Calculated properties

formula	space group	case	theory	remark	result
calcium molybdenum oxide	I4$_1$/amd, no. 141	(1 0 1)-oriented surface, Ca-terminated, with 2 O beneath	DFT-r2SCAN	-	outer atoms move out from slab middle (Ca) -0.36 Å
ZrTaCr	Imma, no. 74	-	DFT-r2SCAN	-	states at the Fermi level 1.06 per eV per atom
diamond cubic elemental silicon	-	nitrogen-vacancy complex	DFT-r2SCAN	-	lowest energy found relative to the nearest pair (charge +1, 3.85 Å apart) 1.76 eV; lowest energy found relative to the nearest pair (charge +1, 4.52 Å apart) 1.77 eV; lowest energy found relative to the nearest pair (charge +1, 5.45 Å apart) 2.09 eV
Cd$_5$SSe$_3$Te	R3m, no. 160	under uniaxial strain of -2.4% in the [11$\bar{2}$0] direction	DFT-HSE06	-	volume 29.2 Å³/atom
GaSe monolayer contacted by Pd(110)	-	-	r2SCAN+rVV10	-	unrelaxed work of separation 1.262 J/m²; spacing 2.166 Å; work function of the contact 4.850 eV; change of vacuum level on adding the sheet -0.337 eV
La$_2$Au$_3$Ge$_5$	Ibam, no. 72	-	DFT-r2SCAN	-	mean Bader charge (La) 1.63 e; mean Bader charge (Au) -0.93 e; mean Bader charge (Ge) -0.09 e
La2SnS5	Pbam	F on S's site, site 2d at 0 0.5 0.5, in the growth that favours it most	r2SCAN with HSE06 band edges	-	formation energy with Fermi level at valence band top (charge +1) -0.12 eV; formation energy with Fermi level at valence band top (charge 0) 0.47 eV
Sn$_3$Hf on top of ZrO$_2$	-	-	r2SCAN with HSE06 band edges	a learned potential made the glass; doubtful	hole barrier 3.962 eV
RbSnSb	P3m1, no. 156	-	DFT-PBEsol	-	elastic constant C33 29.36 GPa; elastic constant C44 13.66 GPa; Poisson's ratio (Hill average) 0.271; longitudinal speed of sound in a polycrystal 2.877 km/s; transverse speed of sound in a polycrystal 1.612 km/s; elastic Debye temperature 159.4 K
K$_2$PbGeBr$_6$	R3, no. 146	at p = 6 GPa	DFT-PBEsol	-	volume 27.1 Å³/atom
C$_{20}$H$_{12}$N$_4$S$_4$	P$\bar{1}$, no. 2	-	r2SCAN+rVV10	-	volume 11.6 Å³/atom
Rb$_2$LiPO$_4$	Cmc2$_1$, no. 36	-	DFT-r2SCAN	-	largest Pockels coefficient 1.45 pm/V; largest n3r 5.54 pm/V; largest n3r over the permittivity along the field 0.89 pm/V
CsNaSn$_2$Br$_6$	R3, no. 146	-	r2SCAN+rVV10 shifted to the HSE06 gap	-	refractive index at long wavelengths 2.10; electronic permittivity 4.41; refractive index at 589 nm 2.31; birefringence at long wavelengths 0.023; birefringence at 589 nm 0.041; onset of direct absorption at 1 per μm 2.43 eV
SrMgIn$_2$	P4/mmm, no. 123	-	DFT-r2SCAN	-	field gradient Vzz (Sr) -3.82 ×10²¹ V/m²; field gradient's asymmetry (Sr) 0.00; quadrupole coupling size (Sr) 28.2 MHz; highest NQR line (Sr) 4.70 MHz; field gradient Vzz (Mg) -0.21 ×10²¹ V/m²; field gradient's asymmetry (Mg) 0.00
Ca$_2$Au$_2$Sn	P4/mbm, no. 127	-	DFT-r2SCAN	-	states at Fermi level with spin-orbit coupling 0.37 per eV per atom
La$_2$NiRh$_3$Sb$_4$	P$\bar{4}$m2, no. 115	-	DFT-r2SCAN	-	unscreened plasma energy of free electrons 3.83 eV; least unscreened plasma energy over polarisations 2.91 eV; lowest plasmon 15.09 eV; sunlight absorbed by an opaque piece 48 %; daylight through a 10 nm film 36 %; width of hyperbolic range 0.00 eV
Ag$_5$Cr$_2$F$_{12}$	C2/m, no. 12	-	DFT-HSE06	-	calculated least direct gap 1.98 eV
CsKNbSeS2	P-1	-	r2SCAN+rVV10 shifted to the HSE06 gap	-	calculated onset above band gap 0.23 eV; onset of direct absorption at 10 per μm 3.53 eV; direct absorption at 589 nm 2.2 per μm; efficiency of an ideal solar cell 0.5 μm thick by direct absorption 16.0 %
MgCo$_2$(PO$_4$)$_2$	P2$_1$/c, no. 14	at a temperature of 600 K	r2SCAN+U	-	cubic forces at classical thermal displacements percent of harmonic 19; four phonon percent of heat carrying phonons scattering 20; tunnelling percent of conductivity 23
AgCr$_2$Se$_4$	Fd$\bar{3}$m, no. 227	-	DFT-r2SCAN	-	rms displacement along one axis at 298 K (Ag) 0.115 Å; rms displacement along one axis at 298 K (Cr) 0.100 Å; rms displacement along one axis at 298 K (Se) 0.100 Å
W$_2$S$_3$Te	P2/m, no. 10	isolated sheet, 2 ML	rVV10	-	cleavage energy 0.48 J/m2
titanium(III) oxyfluoride	Pmn2$_1$, no. 31	-	DFT-r2SCAN	-	calculated band gap 0.43 eV
LaYCu$_2$O$_2$Se$_2$	P4mm, no. 99	-	r2SCAN + spin-orbit coupling	-	undoped conductivity over relaxation time (a, 900 K) 0.00023 ×10¹⁸ per Ω m s; undoped conductivity over relaxation time (c, 900 K) 8.4e-05 ×10¹⁸ per Ω m s
Zr$_5$Cu$_4$	I4/mmm, no. 139	(1 1 2)-oriented surface	DFT-r2SCAN	-	surface energy 1.82 J/m2
Ruddlesden-Popper Ba2SnO4	I4/mmm	interstitial O	r2SCAN with HSE06 band edges	further charges may be stable	emission width at 300 K (hole capture at charge -2) 0.55 eV
Fe$_4$Co$_3$	R$\bar{3}$m, no. 166	(0001)-oriented surface, thickness t = 5.7 Å	r2SCAN+rVV10	doubtful	work function 4.19 eV
CaLaPt$_2$	Amm2, no. 38	-	PBEsol + spin-orbit coupling	-	resistivity at 300 K (a) 19 μΩ cm; resistivity at 300 K (b) 20 μΩ cm; resistivity at 300 K (c) 26 μΩ cm
InGaSeS	P$\bar{3}$m1, no. 164	-	r2SCAN+rVV10	-	rms displacement along one axis at 0 K (In) 0.043 Å; rms displacement along one axis at 0 K (Ga) 0.046 Å; rms displacement along one axis at 0 K (Se) 0.045 Å; rms displacement along one axis at 0 K (S) 0.054 Å
SrRh$_2$SnAs	P4/nmm, no. 129	-	DFT-r2SCAN	-	bulk modulus 112 GPa
PdCu$_2$Sn$_4$	R$\bar{3}$m, no. 166	-	DFT-PBEsol	-	formation energy -0.19 eV/atom
breathing pyrochlore LiGaCr$_4$S$_8$	-	-	DFT-r2SCAN	-	volume 18.0 Å³/atom
Sr$_2$ScHO$_3$	P4/nmm, no. 129	-	DFT-r2SCAN	-	energy above hull 0.0 meV/atom; cohesive energy 5.46 eV/atom; density 4.19 g/cm³